First-principles data

formula; space group; theory; result
WTiO4; Cmmm; RPBE; "conventional cell volume 135.7 Å³; number of formula units Z 2; volume per atom 11.31 Å³"
orthorhombic MgGeN2; Pna21; PBE+D3(BJ); "cell volume V 192.5 Å³; number of formula units Z 4"
Tc5RuSb; P21/m; DFT (r2SCAN); "cell volume V (Z = 10) 1119 Å³; volume per atom 15.99 Å³"
CdAl2SeTe3; P1; HISS+SOC; "volume of the unit cell 216.4 Å³; number of formula units Z 1; volume per atom 30.92 Å³"
NaAc(SO4)2; P-1; DFT (r2SCAN); "conventional cell volume (24 atoms) 318.7 Å³; volume per atom 13.28 Å³"
Hf4Cu3; I4/mmm; SOGGA; cell volume (Z = 2) 237.3 Å³
LiNbSe3; C2; DFT (PBE); "cell volume 227.4 Å³; number of formula units Z 2"
TaS; P-6m2; DFT (r2SCAN); "unit-cell volume 30.68 Å³; number of formula units Z 1; volume per atom 15.34 Å³"
TiMo; Pm-3m; DFT (PBEsol); "volume of the conventional unit cell 30.62 Å³; number of atoms in the cell 2; volume per atom 15.31 Å³"
WMoS2Te2; Cm; r2SCAN+D3(BJ); "conventional cell volume 266.3 Å³; number of formula units Z 2"
Na2CdSnS4; I-4; DFT (PBEsol); "volume of the unit cell (16 atoms) 421.0 Å³; volume per atom 26.31 Å³"
SnSi2CGe2; Cm; PET-OMAD-S (machine-learned potential); "unit-cell volume 223.2 Å³; number of formula units Z 2; volume per atom 18.60 Å³"
zinc-blende InN; -; GFN1-xTB (tight binding); "volume of the conventional unit cell 139.3 Å³; number of atoms in the cell 8"
BaCu2Se2; I4/mmm; DFT (LDA); "cell volume V 200.8 Å³; number of formula units Z 2"
PbMoSe4; P-1; BEEF-vdW; volume of the conventional unit cell (12 atoms) 329.1 Å³
Ba3V2S8; R-3m; r2SCAN+rVV10; unit cell volume (hexagonal axes, 39 atoms) 1006 Å³